DFT results

At the rVV10 level, Sn4TeS7 (Fmm2) shows a unit-cell volume of 1335 Å³ and a number of atoms in the cell of 48. According to EAM (force field), Au5Cu4 (I4/mmm) (remark: doubtful: it relaxed to a cell whose proportions differ from the given one's by over 8%) has a unit-cell volume of 266.8 Å³ and a number of atoms in the cell of 18. According to r2SCAN, SmCo₂Si₂ (I4/mmm) has a unit-cell volume (Z = 2) of 149.0 Å³. At the r2SCAN level, KSc₅S₈ (C2/m) shows a unit-cell volume (28 atoms) of 632.8 Å³ and a volume per atom of 22.60 Å³. At the rSCAN level, NbRuP (F-43m) shows a unit-cell volume of 196.2 Å³ and a number of formula units Z of 4. At the HSE06 level, Nb₃MoCN₂ (Immm) shows a unit-cell volume of 161.7 Å³ and a number of formula units Z of 2. According to MACE-MPA-0 (machine-learned potential), ScAlO₃ (R3c) has a unit-cell volume (hexagonal axes) of 300.6 Å³, a number of formula units Z of 6 and a volume per atom of 10.02 Å³. According to HSEsol, FrTaCl6 (C2/c) has a unit-cell volume of 977.6 Å³ and a number of atoms in the cell of 32. At the r2SCAN level, Ag2SbGaSe4 (Aem2) shows a unit-cell volume (32 atoms) of 894.0 Å³ and a volume per atom of 27.94 Å³. According to PBEsol, Li₂Zn₃Te₄ (P4̄3m) has a unit-cell volume (9 atoms) of 233.9 Å³. At the PET-OMat-S (machine-learned potential) level, CdSb₂ (P3̄m1) shows a unit-cell volume of 88.68 Å³ and a number of atoms in the cell of 3. According to PBEsol, Sr₂TiMoO₆ (I4/m) has a unit-cell volume of 241.0 Å³ and a number of formula units Z of 2.